According to r2SCAN+rVV10, LiBeGaCl4 in P21/m, no. 11 has a CBM effective mass of 1.10 mₑ.
At the HSE level, K2CaCl4 in C2/m, no. 12 shows a CBM effective mass of 0.45 mₑ.
At the r2SCAN+U+rVV10 level, CdMnInCl5 in C2/c, no. 15 shows a CBM effective mass of 2.10 mₑ.
At the optB88-vdW level, GeC2N2S2 in P-1 shows a CBM effective mass of 0.96 mₑ.
According to GGA-PBEsol, Be2TeO in Cm, no. 8 has a CBM effective mass of 0.84 mₑ.
According to r2SCAN+U+rVV10, MnInF3 in P-1, no. 2 has a CBM effective mass of 0.51 mₑ.
According to GGA-PBEsol, Cd5HgS3Se3 in P3m1, no. 156 (remark: doubtful: the gap is so narrow that the bands may be inverted) has a CBM effective mass of 0.05 mₑ.
According to r2SCAN+rVV10, KCa2Cd2Sb3 in Pnma, no. 62 has a CBM effective mass of 0.26 mₑ.
At the r²SCAN level, In2GeS4 in Pnma, no. 62 shows a CBM effective mass of 0.30 mₑ.
At the r2SCAN+D4 level, C28H30O2S2 in P-1, no. 2 (P = 3 GPa) (remark: doubtful: the cell isn't fully relaxed) shows a CBM effective mass of 1.13 mₑ.
At the r²SCAN level, AgGeO(AsO4) in C2/c, no. 15 shows a CBM effective mass of 0.32 mₑ.
At the r²SCAN level, CsLiMnTe2 in I-4m2, no. 119 (remark: not the ground state) shows a CBM effective mass of 1.08 mₑ.